Simulation summary

crystal & symmetry & method & result \\
\hline
MgZnO2 & Cm & MACE-MPA-0 (machine-learned potential) & volume of the conventional unit cell 294.1 Å³; number of formula units Z 6 \\
Ta2Ga2C & P6_3/mmc, No. 194 & r2SCAN+rVV10 & volume of the conventional unit cell (Z = 2) 152.4 Å³ \\
Ba2AlUO6 & Fm-3m, No. 225 & HSE & volume of the conventional unit cell 553.2 Å³; number of formula units Z 4; volume per atom 13.83 Å³ \\
La3PtCd5 & P-62m & GGA-PBEsol & volume of the conventional unit cell 224.8 Å³; number of atoms in the cell 9 \\
Sn2Cd4Se3Te3 & P3m1 & DFT-LDA & volume of the conventional unit cell 389.9 Å³; number of atoms in the cell 12 \\
In2Ga3P5 & R3m, No. 160 & PET-OMat-S (machine-learned potential) & volume of the conventional unit cell (hexagonal axes) 692.2 Å³; number of formula units Z 3; volume per atom 23.07 Å³ \\
CsKH2F4 & I422, No. 97 & SCAN & volume of the conventional unit cell 255.1 Å³; number of atoms in the cell 16 \\
KBaAu2Sb2 & P-3m1 & r²SCAN & volume of the conventional unit cell 191.6 Å³; number of formula units Z 1; volume per atom 31.93 Å³ \\
Ti3Au4Sn4 & I-42m, No. 121 & r²SCAN & volume of the conventional unit cell (Z = 2) 495.7 Å³; volume per atom 22.53 Å³ \\
Sn3Se4Te2 & P3m1, No. 156 & optPBE-vdW & volume of the conventional unit cell 268.7 Å³; number of atoms in the cell 9 \\
FrSiON & Cmce & r2SCAN+D4 & volume of the conventional unit cell (32 atoms) 665.3 Å³; volume per atom 20.79 Å³ \\
zirconium titanate (ZrTiO4) & C2/m, No. 12 & r²SCAN & volume of the conventional unit cell (24 atoms) 311.9 Å³ \\
Mo3Rh & Pm-3n & HSE & volume of the conventional unit cell (Z = 2) 119.8 Å³ \\
RbTi3N4 & R-3m & GGA-PBEsol & volume of the conventional unit cell (hexagonal axes) 271.0 Å³; number of formula units Z 3 \\
Ta2As2SO & P-1, No. 2 & GGA-PBEsol & volume of the conventional unit cell (12 atoms) 199.1 Å³; volume per atom 16.59 Å³ \\
YInSe2 & R-3m & GGA-PBEsol & volume of the conventional unit cell (hexagonal axes, 12 atoms) 325.9 Å³ \\
rock-salt hafnium mononitride & Fm-3m, No. 225 & GGA-PBEsol & volume of the conventional unit cell 90.54 Å³; number of formula units Z 4 \\
Hf4Mo2CN5 & P-3m1, No. 164 & PW91 & volume of the conventional unit cell 136.9 Å³; number of formula units Z 1; volume per atom 11.41 Å³ \\
In3PAs2 & Imm2, No. 44 & GFN1-xTB (tight binding) & volume of the conventional unit cell 330.1 Å³; number of formula units Z 2 \\
silver antimonate (AgSbO3) & Pmma, No. 51 & r²SCAN & volume of the conventional unit cell (Z = 2) 130.6 Å³ \\
La2AgAuGa4 & Amm2, No. 38 & r2SCAN+rVV10+SOC & volume of the conventional unit cell (Z = 2) 332.1 Å³ \\
Co2Pt3Ni3 & Pmmm, No. 47 & MACE-MPA-0 (machine-learned potential) & volume of the conventional unit cell 103.6 Å³; number of formula units Z 1 \\
TiCoC2 & P4/nmm, No. 129 & MACE-MPA-0 (machine-learned potential) & volume of the conventional unit cell 74.70 Å³; number of atoms in the cell 8; volume per atom 9.337 Å³ \\
SrMgSb & I4/mmm & BEEF-vdW & volume of the conventional unit cell (12 atoms) 364.0 Å³ \\
TiNbS4 & C2/m, No. 12 & optB86b-vdW & volume of the conventional unit cell (12 atoms) 227.3 Å³ \\
SrCu6F8 & R-3, No. 148 & MACE-MPA-0 (machine-learned potential) & volume of the conventional unit cell (hexagonal axes, 45 atoms) 586.9 Å³; volume per atom 13.04 Å³ \\
magnesium tin nitride (MgSnN2) & P3m1, No. 156 & revPBE & volume of the conventional unit cell (4 atoms) 59.06 Å³; volume per atom 14.77 Å³ \\
cristobalite-type germanium oxide & P4_12_12, No. 92 & r²SCAN & volume of the conventional unit cell 176.6 Å³; number of atoms in the cell 12 \\
CuAgAl2S3Te & Cm, No. 8 & r²SCAN & volume of the conventional unit cell (Z = 2) 345.6 Å³ \\
AlB2-type BaGa2 & P6/mmm & r²SCAN & volume of the conventional unit cell (3 atoms) 86.58 Å³ \\
ScZrTi2Bi2 & I4mm & MACE-MPA-0 (machine-learned potential) & volume of the conventional unit cell 264.7 Å³; number of formula units Z 2 \\
TaPd2Cu & I4/mmm, No. 139 & r2SCAN+SOC & volume of the conventional unit cell (8 atoms) 116.1 Å³; volume per atom 14.51 Å³ \\